compound & space group & method & remark & result \\
\hline
CuCo$_{4}$AlSe$_{8}$ (copper cobalt aluminum selenide) & F$\bar{4}$3m & r²SCAN & signs depend on the cell's orientation & d$_{14}$ 1.4 pC/N \\
AgZnGaTe$_{3}$ (silver zinc gallium telluride) & Cm & r2SCAN+rVV10 and r2SCAN & signs depend on the cell's orientation & d$_{11}$ 0.1 pC/N; d$_{12}$ -0.6 pC/N; d$_{13}$ 0.3 pC/N; d$_{15}$ 0.5 pC/N; d$_{24}$ 2.0 pC/N; d$_{26}$ -4.6 pC/N \\
AgCuGa$_{2}$Te$_{2}$Se$_{2}$ & C2 & r2SCAN+rVV10 and r2SCAN & signs depend on the cell's orientation & d$_{34}$ -1.2 pC/N; d$_{36}$ 0.0 pC/N \\
gittinsite (CaZrSi$_{2}$O$_{7}$) & - & r²SCAN & signs depend on the cell's orientation & d$_{14}$ 6.0 pC/N; d$_{16}$ 5.0 pC/N; d$_{21}$ 1.0 pC/N; d$_{22}$ -0.4 pC/N; d$_{23}$ -1.5 pC/N; d$_{25}$ 1.4 pC/N \\